First-principles data

## Hf–Si–O glass (16.7 at.% Hf, 16.7 at.% Si and 66.7 at.% O), substitutional Cr impurity at the Si site, mean of the individual site values
HSE06 results
remark: this method missed its lab check; a learned potential made the glass
vertical level above valence band (charge +2 to +1): 1.66 eV
vertical level below conduction band (charge +2 to +1): 4.28 eV
vertical level above valence band (charge +1 to 0): 2.48 eV
vertical level below conduction band (charge +1 to 0): 3.46 eV
vertical level above valence band (charge 0 to -1): 4.77 eV
vertical level below conduction band (charge 0 to -1): 1.17 eV